First-principles data

Q: What does r2SCAN with HSE06 band edges give for an oxygen vacancy (VO) in NaCaSiO₃(OH) (P2₁) (Wyckoff position 2a at (0.29, 0.69, 0.29), chemical potentials most favourable to the defect) (remark: further charges may be stable)?
A: The defect formation energy E^f for a mid-gap Fermi level is 2.47 eV.

Q: What does r2SCAN+rVV10 give for Dy(OH)₂Br (P2₁/m)?
A: The effective electron mass at 7° to the [101] direction is 0.68 m_0, the me* along b is 1.0 m_0 and the effective electron mass at 13° to the [101̄] direction is 2.2 m_0.